DFT results

ZnBeTe2 (#115) by r²SCAN+rVV10 => unit cell volume (4 atoms) 101.2 Å³
ordered SnTe0.25S0.75Se (#156) by revPBE+D3(BJ) (remark: doubtful: it relaxed to a cell whose proportions differ from the given one's by over 8%) => unit cell volume 299.2 Å³, number of atoms in the cell 12
LaNiIrGe2 (P4/nmm) by r²SCAN => unit cell volume (Z = 2) 176.7 Å³
AuBiF4 (#65) by rev-vdW-DF2 => volume of the unit cell (Z = 2) 230.2 Å³, volume per atom 19.18 Å³
Cs4RhCuC4 (P-3m1) by PET-OMat-S (machine-learned potential) => volume of the conventional unit cell 293.5 Å³, number of atoms in the cell 10
Sc6Os6Ge4BAs (#189) by r²SCAN => unit cell volume (Z = 1) 279.4 Å³
CdGaAsO (#14) by r²SCAN+rVV10 => unit cell volume (16 atoms) 299.2 Å³, volume per atom 18.70 Å³
Li4IClBr2 (#82) by PET-OMat-S (machine-learned potential) => unit cell volume 417.3 Å³, number of formula units Z 2
NpNi2 (#166) by PET-OMat-S (machine-learned potential) (remark: doubtful: it relaxed to a cell whose proportions differ from the given one's by over 8%) => conventional cell volume (hexagonal axes, Z = 6) 259.6 Å³, volume per atom 14.42 Å³
LiCd3Ti4Al4Ga4 (#42) by r²SCAN => volume of the conventional unit cell 1047 Å³, number of formula units Z 4
SrBeF4 (#88) by r²SCAN => volume of the unit cell 294.0 Å³, number of formula units Z 4
CdPb4S4Se (R3m) by GGA-PBEsol => unit cell volume (hexagonal axes, 30 atoms) 748.7 Å³
EuAl2GaSi (I4mm) by r²SCAN => conventional cell volume (Z = 2) 193.8 Å³
K2MgCl2F2 (#139) by r²SCAN => unit cell volume 271.9 Å³, number of atoms in the cell 14
CdZnTe2 (Pmn21) by PET-OMat-S (machine-learned potential) => cell volume 262.2 Å³, number of formula units Z 2
ReCr5 (#2) by r²SCAN => cell volume V (Z = 1) 71.84 Å³, volume per atom 11.97 Å³
TaWSi2As2 (#99) by WC => unit cell volume 93.71 Å³, number of formula units Z 1, volume per atom 15.62 Å³
Hf3Si2 (P4/mbm) by HSE03 => conventional cell volume (Z = 2) 180.8 Å³, volume per atom 18.08 Å³
MgTi3S6 (#164) by r²SCAN+rVV10 => unit cell volume 184.5 Å³, number of formula units Z 1
Mn4NiSb4 (#87) by r²SCAN => cell volume V (Z = 2) 371.5 Å³, volume per atom 20.64 Å³
YNiSn (#62) by GGA-PBE => cell volume V (12 atoms) 245.2 Å³
Rb3NaF4 (#221) by GGA-PBEsol => unit-cell volume 163.2 Å³, number of formula units Z 1, volume per atom 20.40 Å³
MoVSeTe3 (#156) by rVV10 => cell volume 301.8 Å³, number of formula units Z 2, volume per atom 25.15 Å³
Kr (#229) by DFT-LDA => cell volume 77.21 Å³, number of atoms in the cell 2